{"formula": "AgBr6Cd2K", "sg": "C2/c, monoclinic", "xc": "r2SCAN+rVV10", "conventional cell volume [Å³]": 1310, "number of formula units Z": 4, "volume per atom [Å³]": 32.76}
{"formula": "fcc In", "xc": "GGA-PBEsol", "conventional cell volume (4 atoms) [Å³]": 102.1}